GGA-PBEsol predicts that Fr₃At₂IBr₃Cl₃ (#8) has a cell volume V (Z = 2) of 919.4 Å³ and a volume per atom of 38.31 Å³.

r²SCAN predicts that Ge3Si11 (R3m) has a cell volume V (hexagonal axes) of 867.1 Å³, a number of formula units Z of 3 and a volume per atom of 20.64 Å³.

HSE predicts that CdZn₅SSe₅ (#156) has a cell volume V (Z = 1) of 281.8 Å³.

GGA-PBEsol predicts that CN (#58) has a cell volume V of 49.12 Å³, a number of formula units Z of 4 and a volume per atom of 6.140 Å³.

r²SCAN predicts that KNiU₂S₄ (#63) has a cell volume V (Z = 4) of 729.9 Å³ and a volume per atom of 22.81 Å³.

r²SCAN predicts that RhAuAg₄ (#47) has a cell volume V (Z = 1) of 100.4 Å³.

GFN1-xTB (tight binding) gives GaAlP₂ (#8) a cell volume V of 175.4 Å³ and a number of atoms in the cell of 8.

GGA-PBE gives TlO4Cl (F-43m) a cell volume V of 475.1 Å³, a number of formula units Z of 4 and a volume per atom of 19.80 Å³.

r²SCAN gives K₂NaMnF₆ (#139) a cell volume V of 284.0 Å³, a number of atoms in the cell of 20 and a volume per atom of 14.20 Å³.

GGA-PBEsol gives Ta₆OsRu (#12) a cell volume V (32 atoms) of 526.8 Å³ and a volume per atom of 16.46 Å³.

LDA predicts that InGaSb₂ (#156) has a cell volume V of 123.0 Å³ and a number of atoms in the cell of 4.

r²SCAN gives K₂Ga(CO₃)(PO₄) (#11) a cell volume V of 347.5 Å³, a number of atoms in the cell of 24 and a volume per atom of 14.48 Å³.